Simulation summary

With r2SCAN+rVV10 with HSE06 band edges, we obtain for an Al-on-Hf substitution (Al_Hf) in HfS2 (hafnium disulphide) in R-3m, No. 166 (in the growth that favours it most) a formation energy with Fermi level at valence band top (charge +1) of 1.51 eV, a formation energy with Fermi level at valence band top (charge 0) of 1.62 eV and a formation energy with Fermi level at valence band top (charge -1) of 1.81 eV.